Ag2CdZn3Ga2S8 (P1) was studied in r2SCAN+rVV10, where its lattice thermal conductivity in its best direction at 300 K by the Boltzmann equation in r2SCAN equals 3.12 W/(m K).

InAlN2 (P3m1) (temperature: 300) was studied in r2SCAN, where its lattice thermal conductivity in its best direction at 300 K by the Boltzmann equation in r2SCAN equals 98.34 W/(m K), its mean lattice thermal conductivity with one isotope of each element at 300 K by the Boltzmann equation in r2SCAN equals 89.89 W/(m K), its share of the heat-carrying phonons' scattering that is by four-phonon collisions at 300 K by the Boltzmann equation in r2SCAN equals 5.2 %, its free path beyond which half of the heat is carried at 300 K by the Boltzmann equation in r2SCAN equals 234.1 nm, its lattice thermal conductivity along a at 300 K by the Boltzmann equation in r2SCAN equals 98.34 W/(m K) and its lattice thermal conductivity along b at 300 K by the Boltzmann equation in r2SCAN equals 98.34 W/(m K).

Within r2SCAN, CsSbTeO6 (Imma) is found to have a lattice thermal conductivity in its best direction at 300 K by the Boltzmann equation in r2SCAN of 6.56 W/(m K).

Within r2SCAN, Sc3Ga5O12 (Pm) (temperature: 300) is found to have a lattice thermal conductivity in its best direction at 300 K by the Boltzmann equation in r2SCAN of 19.19 W/(m K), a mean lattice thermal conductivity with one isotope of each element at 300 K by the Boltzmann equation in r2SCAN of 12.65 W/(m K), a share of the heat-carrying phonons' scattering that is by four-phonon collisions at 300 K by the Boltzmann equation in r2SCAN of 5.4 %, a free path beyond which half of the heat is carried at 300 K by the Boltzmann equation in r2SCAN of 55.9 nm, a lattice thermal conductivity along a at 300 K by the Boltzmann equation in r2SCAN of 7.91 W/(m K) and a lattice thermal conductivity along b at 300 K by the Boltzmann equation in r2SCAN of 19.19 W/(m K).